According to HSEsol, Pb2VO2(SeO3)2Cl (P2_1) has a volume of the conventional unit cell (Z = 2) of 432.3 Å³. At the PET-OMat-S (machine-learned potential) level, TaNbN (P4/nmm) shows a unit-cell volume (6 atoms) of 80.18 Å³. At the PBE level, CsLiO (P6_3/mmc) shows a conventional cell volume of 108.7 Å³ and a number of atoms in the cell of 6. At the PET-MAD-S 1.6 (machine-learned potential) level, Cd3Mg2S5 (R3m) shows a volume of the unit cell (hexagonal axes) of 729.1 Å³, a number of formula units Z of 3 and a volume per atom of 24.30 Å³. According to PBEsol, In4BAs3Sb2 (R3m) has a unit-cell volume (hexagonal axes) of 821.6 Å³, a number of formula units Z of 3 and a volume per atom of 27.39 Å³. According to TPSS, VO (R-3m) has a conventional cell volume (hexagonal axes, Z = 3) of 52.76 Å³ and a volume per atom of 8.794 Å³. At the MACE-MPA-0 (machine-learned potential) level, Sn2GeSiO8 (I-4) shows a unit cell volume of 249.8 Å³ and a number of formula units Z of 2. According to r2SCAN, Sr2TeO5 (P2_1/c) has a unit-cell volume of 478.7 Å³ and a number of formula units Z of 4. At the PBEsol level, Ta2CrC2 (R-3m) shows a unit cell volume (hexagonal axes) of 173.5 Å³ and a number of formula units Z of 3. At the r2SCAN level, TaNbC2 (P4/mmm) shows a volume of the unit cell of 45.19 Å³, a number of formula units Z of 1 and a volume per atom of 11.30 Å³. According to r2SCAN, YAcF6 (P4_2/m) has a unit-cell volume (Z = 2) of 242.9 Å³. At the PBE level, wurtzite AlN (P6_3mc) shows a cell volume V of 42.82 Å³ and a number of atoms in the cell of 4. According to mBEEF, GeHf2SiSb2 (P-4m2) has a volume of the unit cell of 117.8 Å³, a number of formula units Z of 1 and a volume per atom of 19.62 Å³. According to MACE-MPA-0+D3(BJ) (machine-learned potential), TiO2 (P3_121) has a volume of the unit cell of 167.9 Å³ and a number of formula units Z of 3. According to PBEsol, In4Bi2SeS (I-4m2) has a volume of the conventional unit cell of 422.6 Å³ and a number of formula units Z of 2. At the r2SCAN+rVV10 level, HfTe4 (P4/mcc) shows a cell volume (Z = 2) of 313.0 Å³. According to PBEsol, CsNaMoCl6 (P312) has a conventional cell volume of 299.0 Å³ and a number of formula units Z of 1. At the r2SCAN+U level, LiMnFeO3 (C222) shows a cell volume V (Z = 4) of 281.5 Å³. According to r2SCAN+rVV10, Rb3AcNp2Te6 (C2/m) has a volume of the unit cell (24 atoms) of 965.0 Å³ and a volume per atom of 40.21 Å³. At the r2SCAN level, Ca3NiGa3Ge2 (P-62m) shows a unit cell volume (9 atoms) of 176.8 Å³. At the LDA level, Cd2HfO4 (C2/m) shows a conventional cell volume of 180.6 Å³ and a number of atoms in the cell of 14. At the r2SCAN level, Rb2PbPuO6 (R-3m) shows a unit-cell volume (hexagonal axes, 60 atoms) of 973.8 Å³. According to PBEsol, SrCd2F6 (P-3m1) has a conventional cell volume (Z = 1) of 125.4 Å³ and a volume per atom of 13.94 Å³. According to rVV10, NbMo3S2Se6 (P3m1) has a cell volume of 251.5 Å³ and a number of atoms in the cell of 12.